We ran r²SCAN on AgPdBa2 (Fm-3m) and found that its cell volume V is 497.0 Å³, its number of formula units Z is 4 and its volume per atom is 31.06 Å³.